{"compound": "BaNb2O6 (001)", "space_group": "Pmma", "system": "terminated by 2 O over Nb2O2, from the bulk band edges", "method": "r²SCAN", "CBM depth below vacuum [eV]": 4.4}
{"compound": "YAl", "space_group": "Cmcm", "method": "r²SCAN", "n(Y 4d) per atom summed over filled states": 2.1, "barycentre of the filled part of the Y 4d band referenced to the Fermi energy [eV]": -1.59, "n(Al 3p) per atom summed over filled states": 2.4, "barycentre of the filled part of the Al 3p band referenced to the Fermi energy [eV]": -2.32}
{"compound": "Ba3LaBiS6", "space_group": "R-3c", "method": "r²SCAN+rVV10", "formation energy per atom [eV/atom]": -2.0}
{"compound": "PdAuSn4", "space_group": "P4/mmm", "system": "Cd dopant on a Sn site (Cd_Sn), x_Cd = 12.5%", "method": "GGA-PBEsol", "average DOS within approximately ±0.4 eV of the Fermi level [states/eV per atom]": 0.394}